Q: What does HSE06, intrinsic part, bands filled at 300 K give for LuIrGe (Pnma)?
A: The spin Hall conductivity (HSE06) is 25 ħ/e S/cm and the SHC for spin along the spin-current direction (HSE06) is 48 ħ/e S/cm.

Q: What does HSE06, intrinsic part, bands filled at 300 K give for Sc3ZnC (Imma)?
A: The spin Hall conductivity (HSE06) is 52 ħ/e S/cm and the SHC for spin along the spin-current direction (HSE06) is 45 ħ/e S/cm.